monoclinic HfO2 [P21/c], interstitial N next to interstitial N by HSE (remark: the host may rearrange around N_i–N_i(-4); N_i–N_i(-4) may not be converged) => transition level (2-/4-) above E$_v$ 4.01 eV, transition level (2-/4-) below E$_c$ 1.68 eV
MgHg$_3$S$_4$ [P-43m], S self-interstitial by r²SCAN+rVV10 with HSE06 band edges (remark: further charges may be stable) => transition level (4+/2+) above E$_v$ 0.20 eV, transition level (4+/2+) below E$_c$ 1.17 eV, transition level (2+/0) above E$_v$ 0.70 eV, transition level (2+/0) below E$_c$ 0.67 eV
orthorhombic BeSiN$_2$ [Pna2$_1$], C dopant on a N site, Wyckoff site 4a, x = 0.08, y = 0.62, z = 0.37 by HSE => donor level (+/0) above E$_v$ 0.67 eV, donor level (+/0) below E$_c$ 5.83 eV, acceptor level (0/-) above E$_v$ 2.04 eV, acceptor level (0/-) below E$_c$ 4.47 eV
Pb$_5$Zr$_2$Ti$_3$O$_{15}$ [Pmm2], vacant O site, 2h site at (0.5, 0.1, 0.89) by HSE (remark: further charges may be stable) => transition level (2+/0) above E$_v$ 2.78 eV, transition level (2+/0) below E$_c$ 0.57 eV
wurtzite ZnO, Mn dopant on a Zn site by r²SCAN with HSE06 band edges => triple donor level (3+/2+) above E$_v$ 0.16 eV, triple donor level (3+/2+) below E$_c$ 2.37 eV
CdGaSbS [R3m], O dopant on a Sb site by r²SCAN+rVV10 with HSE06 band edges => transition level (+/-) above E$_v$ 0.75 eV, transition level (+/-) below E$_c$ 0.16 eV
BiSc(BO$_3$)$_2$ [R-3], Pb dopant on a Bi site by r²SCAN with HSE06 band edges => donor level (+/0) above E$_v$ 1.22 eV, donor level (+/0) below E$_c$ 3.91 eV, acceptor level (0/-) above E$_v$ 1.38 eV, acceptor level (0/-) below E$_c$ 3.75 eV
Cd$_2$TeSe [P-4m2], F dopant on a Se site by r²SCAN+rVV10 with HSE06 band edges => transition level (+/-) above E$_v$ 1.23 eV, transition level (+/-) below E$_c$ 0.12 eV
diamond cubic Si [Fd-3m], S on Si's site next to interstitial N by HSE => donor level (+/0) above E$_v$ 1.10 eV, donor level (+/0) below E$_c$ 0.05 eV
Ga$_3$AlSb$_4$ [P-43m], Si dopant on a Ga site by DD-RSH-CAM => donor level (+/0) above E$_v$ 1.09 eV, donor level (+/0) below E$_c$ 0.01 eV
SrGa$_2$As$_2$ [P2/m], Te dopant on an As site, 2n position, fractional coordinates 0.26, 0.5, 0.53 by HSE => donor level (+/0) above E$_v$ 0.83 eV, donor level (+/0) below E$_c$ 0.00 eV
SnPO$_3$F [P2$_1$/c], vacant F site by HSE => transition level (+/-) above E$_v$ 2.68 eV, transition level (+/-) below E$_c$ 1.77 eV
Zn$_4$P$_6$N$_{12}$S [I-43m], Nd dopant on a Zn site by HSE (remark: 4f levels left out) => triple acceptor level (2-/3-) above E$_v$ 5.52 eV, triple acceptor level (2-/3-) below E$_c$ 0.31 eV
MgHgTe$_2$ [I-42d], F dopant on a Te site by r²SCAN+rVV10 with HSE06 band edges => transition level (+/-) above E$_v$ 1.09 eV, transition level (+/-) below E$_c$ 0.54 eV, transition level (-/3-) above E$_v$ 1.59 eV, transition level (-/3-) below E$_c$ 0.04 eV
Bi$_2$ZnZrO$_6$ [R3], Al dopant on a Zn site by r²SCAN with HSE06 band edges => donor level (+/0) above E$_v$ 3.32 eV, donor level (+/0) below E$_c$ 0.94 eV, acceptor level (0/-) above E$_v$ 3.40 eV, acceptor level (0/-) below E$_c$ 0.86 eV
Ba$_2$P$_2$S$_6$ [P2$_1$/c], vacant P site by HSE => transition level (3+/+) above E$_v$ 0.00 eV, transition level (3+/+) below E$_c$ 4.29 eV
AsS$_2$ [P2$_1$], vacant S site, Wyckoff site 2a, x = 0.4, y = 0.82, z = 0.25 by r²SCAN+rVV10 with HSE06 band edges (remark: further charges may be stable; From another starting structure this defect rearranged the whole cell, so a lower form exists, its energies are upper limits, and its levels may be wrong) => transition level (0/2-) above E$_v$ 2.04 eV, transition level (0/2-) below E$_c$ 0.02 eV
Cu(C$_4$H$_4$N$_2$)(SCN) [P2$_1$], vacant H site, Wyckoff site 2a, x = 0.38, y = 0.57, z = 0.39 by r²SCAN+rVV10 with HSE06 band edges => acceptor level (0/-) above E$_v$ 1.64 eV, acceptor level (0/-) below E$_c$ 0.87 eV
Mg$_2$Cd$_3$Se$_5$ [I-4m2], Se on the Cd site, Wyckoff site 2a, x = 0, y = 0, z = 0 by r²SCAN+rVV10 with HSE06 band edges (remark: further charges may be stable) => double donor level (2+/+) above E$_v$ 0.26 eV, double donor level (2+/+) below E$_c$ 2.00 eV, donor level (+/0) above E$_v$ 0.64 eV, donor level (+/0) below E$_c$ 1.61 eV, transition level (0/2-) above E$_v$ 1.86 eV, transition level (0/2-) below E$_c$ 0.39 eV
GeAt4O12 [P-1], Tb on At's site, site 2i at 0.01 0.72 0.33 by r²SCAN with HSE06 band edges (remark: further charges may be stable; 4f levels left out) => transition level (0/2-) above E$_v$ 1.36 eV, transition level (0/2-) below E$_c$ 1.94 eV
CdZnSi2P4 [I-4], As on Si's site, site 2b at 0 0 0.5 by r²SCAN with HSE06 band edges => donor level (+/0) above E$_v$ 1.59 eV, donor level (+/0) below E$_c$ 0.54 eV, acceptor level (0/-) above E$_v$ 1.91 eV, acceptor level (0/-) below E$_c$ 0.22 eV
BaGa$_2$Si$_2$O$_8$ [C2/c], Mg dopant on a Ga site, on the 8f position with (x, y, z) = (0.13, 0.43, 0.89) by r²SCAN with HSE06 band edges (remark: further charges may be stable) => acceptor level (0/-) above E$_v$ 2.05 eV, acceptor level (0/-) below E$_c$ 3.95 eV
YCuOSe [P4/nmm], vanadium dopant on a Cu site by r²SCAN with HSE06 band edges => donor level (+/0) above E$_v$ 1.45 eV, donor level (+/0) below E$_c$ 0.98 eV, acceptor level (0/-) above E$_v$ 1.87 eV, acceptor level (0/-) below E$_c$ 0.55 eV
2H-WSe2 [P63/mmc], Cu on W's site by HSE => donor level (+/0) above E$_v$ 0.01 eV, donor level (+/0) below E$_c$ 1.51 eV, acceptor level (0/-) above E$_v$ 0.69 eV, acceptor level (0/-) below E$_c$ 0.83 eV, double acceptor level (-/2-) above E$_v$ 1.13 eV, double acceptor level (-/2-) below E$_c$ 0.39 eV